formula & space group & case & functional & remark & Sommerfeld coefficient γ [mJ/(mol K²)] & expt. \\
\hline
tetragonal Zr$_{2}$PdSb$_{3}$ & P-4m2 & +1.5% biaxial strain parallel to (001) & PBEsol+DMFT & - & 6.780 & - \\
orthorhombic ordered Ta$_{0.75}$Nb$_{0.25}$ & Cmcm & - & PBEsol+DMFT & - & 3.587 & - \\
CrRu2Ir6 & C2/m & +0.8% biaxial strain in the (001) plane & PBEsol+DMFT & - & 21.294 & - \\
monoclinic Sc$_{6}$Co$_{3}$AsP$_{2}$ & C2 & - & PBEsol+DMFT & - & 30.37 & - \\
Cr3N2 & R-3m & -0.8% uniaxial strain along [1-100] & PBEsol+DMFT & - & 13.095 & - \\
VMn2Ge & P4/mmm & -2.4% biaxial strain in the (100) plane & PBEsol+DMFT & - & 15.152 & - \\
trigonal V$_{3}$MnAl$_{2}$C$_{2}$ & P3m1 & - & PBEsol+DMFT & - & 29.904 & - \\
hexagonal Ni$_{3}$Sb & P6$_{3}$/mmc & under 20 GPa pressure & PBEsol+DMFT & - & 9.228 & - \\
monoclinic Mg$_{2}$NbO$_{3}$ & C2/m & - & PBEsol+DMFT & - & 2.910 & - \\
PtCo2 & Fd-3m & - & PBEsol+DMFT & - & 57.45 & - \\
VTe2 & P63mc & - & PBEsol+DMFT & - & 17.247 & - \\
tetragonal Ta$_{2}$W$_{2}$Co & I4/mmm & - & PBEsol+DMFT & not the ground state & 23.470 & - \\
trigonal Sc$_{2}$Ni$_{6}$Si & P-3m1 & (0001) slab, film thickness 5.3 Å & PBEsol+DMFT & - & 23.607 & - \\
monoclinic TiVSn$_{2}$S$_{8}$ & P2/m & two-dimensional crystal, 2-layer & PBEsol+DMFT & - & 29.42 & - \\
δ′-NbN & P63/mmc & - & PBEsol+DMFT & - & 1.536 & NbN (phase not stated): Sommerfeld coefficient 2.6 mJ/(mol K²) (low-temperature specific heat) \\
hexagonal Zr$_{3}$IrRh$_{2}$Zn$_{3}$ & P-62m & - & PBEsol+DMFT & - & 15.489 & - \\